First-principles data

Calculations on Ca₃AuIn₃Ge₂ [P6̄2m] with DFT (r2SCAN) yield a median phonon energy weighted by contribution to the resistivity at 77 K of 12 meV. With PBEsol with spin–orbit coupling, we obtain for NiAs-type IrSb a median phonon energy weighted by contribution to the resistivity at 77 K of 6.5 meV. Calculations on ScTe₄ [P4/mcc] with DFT (r2SCAN) yield a median phonon energy weighted by contribution to the resistivity at 77 K of 8.4 meV. With DFT (r2SCAN), we obtain for Pt₂SnSi₂ [P6₃/mmc] a median phonon energy weighted by contribution to the resistivity at 77 K of 9.2 meV. Calculations on DyCd₂ [P6/mmm] with DFT (r2SCAN) yield a median phonon energy weighted by contribution to the resistivity at 77 K of 5.9 meV. With DFT (r2SCAN), we obtain for LaZn₅ [P6/mmm] a median phonon energy weighted by contribution to the resistivity at 77 K of 11 meV. Calculations on Zr₅Sb₃As [P6₃/mcm] with DFT (r2SCAN) yield a median phonon energy weighted by contribution to the resistivity at 77 K of 13 meV. With DFT (r2SCAN), we obtain for Ni₂Zn₃Ge [Fd3̄m] a median phonon energy weighted by contribution to the resistivity at 77 K of 13 meV. With DFT (r2SCAN), we obtain for DyCuGe [P6₃mc] a median phonon energy weighted by contribution to the resistivity at 77 K of 14 meV. Calculations on Pt₅AgSi [P4/mmm] with PBEsol with spin–orbit coupling yield a median phonon energy weighted by contribution to the resistivity at 77 K of 10 meV. With DFT (r2SCAN), we obtain for V₃C₂ [R3̄c] a median phonon energy weighted by contribution to the resistivity at 77 K of 22 meV. With DFT (r2SCAN), we obtain for CaGe₃ [I4/mmm] a median phonon energy weighted by contribution to the resistivity at 77 K of 8.9 meV.